First-principles data

1. lithium zinc phosphide (LiZnP) (P4/nmm): PET-OMat-S (machine-learned potential) lowest q = 0 optical phonon frequency ν_opt (minus sign if imaginary) 112.5 cm-1
2. Na₃Ag₃Sb₂ (R3̄m), uniaxial [0001] strain of +1%: hybrid DFT (HSE06) lowest q = 0 optical phonon frequency ν_opt (minus sign if imaginary) 40.25 cm-1
3. NaTlS (P3m1): hybrid DFT (HSE06) lowest q = 0 optical phonon frequency ν_opt (minus sign if imaginary) 94.90 cm-1
4. Ga3Al2P2Sb3 (R3m): PET-OMAD-S (machine-learned potential) lowest q = 0 optical phonon frequency ν_opt (minus sign if imaginary) 33.99 cm-1